Task: estimate the r2SCAN + SOC result for monoclinic Ag$_2$CdSnS$_4$ [Pc].
Answer: spin splitting of the valence band 0.00 meV, valence-band spin-splitting coefficient α 0.10 eV Å and conduction-band spin splitting Δ$_c$ 0.00 meV

Q: What does HSE06 give for NpSCl [Pmmn]?
A: The calculated band gap is 2.9 eV.

Q: What does r2SCAN+U give for trigonal Cu$_2$InCrO$_4$ [P$\bar{3}$m1]?
A: The bulk modulus is 155 GPa.

Task: estimate the PET-OMat-S (machine-learned potential) result for Pt4NiPd3Ge4 [I-42m].
Answer: average volume per atom 15 Å³/atom

Task: estimate the mBEEF result for monoclinic V$_2$W$_2$C$_3$ [C2/m] (fixed V$_2$Cr$_2$C$_3$ cell).
Answer: electronic density of states near the Fermi level (within about 0.2 eV) 0.499 states/eV per atom

Q: What does r2SCAN+rVV10 give for monolayer WSi2N4 on ZrN(100)?
A: The energy per unit area to separate the interface into unrelaxed slabs is 0.587 J m⁻², the vertical distance between the monolayer and the surface is 3.01 Å, the contact work function is 2.22 eV and the vacuum level with the sheet relative to that without it is 0.621 eV.

Task: estimate the r²SCAN result for Co2MnGe [P4/mmm].
Answer: average interband contribution to Im(ε) in the 800–2500 nm range 25

Q: What does HSE06 give for interstitial O in Sr2RhTaO6 [I4/m] (remark: further charges may be stable)?
A: The (0/2-) thermodynamic transition level above the valence band edge is 1.82 eV and the (0/2-) thermodynamic transition level below the conduction band edge is 1.20 eV.